Computed values

At the DFT-HSE06 level, cubic Cu$_3$Ge (space group No. 221) shows a cell volume (Z = 1) of 50.96 Å³.
At the optB88-vdW level, cubic AlNiAgTi (space group No. 216) shows a unit-cell volume of 235.3 Å³ and a number of formula units Z of 4.
According to DFT-PBEsol, Ta2WMo2 (space group Fmmm) has a cell volume V of 324.5 Å³ and a number of atoms in the cell of 20.
According to r²SCAN+U, monoclinic NiZnF$_5$ (space group No. 15) has a volume of the conventional unit cell of 325.6 Å³, a number of atoms in the cell of 28 and a volume per atom of 11.63 Å³.